## Zr5TaSi4 in P4/m, tetragonal, O_i
r²SCAN results
binding energy of one added O atom: 4.83 eV
volume that one added O atom takes up: 2.9 Å³
change of the cell's net moment with one O atom added: 0.00 μB

## Ti3SiN in Cmcm, orthorhombic, O_i
revTPSS results
binding energy of one added O atom: 2.78 eV
volume that one added O atom takes up: 7.0 Å³
change of the cell's net moment with one O atom added: 0.00 μB